DFT results

| formula | space group | method | result |
|---|---|---|---|
| InGaP₂ | No. 65 | GGA-PBEsol | unit-cell volume 1144 Å³; number of atoms in the cell 48 |
| K₂MnI₂Cl₄ | No. 139 | PET-OMat-S (machine-learned potential) | unit-cell volume 576.9 Å³; number of formula units Z 2; volume per atom 32.05 Å³ |
| AlB2-type ScB2 | P6/mmm | BLYP | unit-cell volume (3 atoms) 30.84 Å³ |
| Sr₂NiZnN | No. 123 | HSE | unit-cell volume (Z = 1) 105.9 Å³ |
| Rb₂LiVCl₆ | No. 12 | r²SCAN+U+rVV10 | unit-cell volume 493.4 Å³; number of atoms in the cell 20 |
| Y₂GeBr₂ | No. 12 | rVV10 | unit-cell volume 291.7 Å³; number of formula units Z 2; volume per atom 29.17 Å³ |
| Cd₃ZnS₄ | No. 215 | PET-OMAD-S+D3(BJ) (machine-learned potential) | unit-cell volume (8 atoms) 180.6 Å³ |
| TiVC₂ | No. 123 | DFT-LDA | unit-cell volume 36.52 Å³; number of atoms in the cell 4 |
| CaPb₂Bi₂ | No. 164 | PET-OMAD-S (machine-learned potential) | unit-cell volume (Z = 1) 172.7 Å³ |
| RbNaH₂O₂ | No. 6 | r²SCAN | unit-cell volume 96.64 Å³; number of formula units Z 1 |
| CuTlSe₂ | No. 115 | r²SCAN | unit-cell volume 103.0 Å³; number of formula units Z 1 |
| K₂(HTeO₃)₂·H₂O | No. 4 | r²SCAN | unit-cell volume 459.0 Å³; number of formula units Z 2 |